{"formula": "cubic perovskite MoBaO3", "xc": "WC", "cell volume V [Å³]": 64.68, "number of atoms in the cell": 5, "volume per atom [Å³]": 12.94}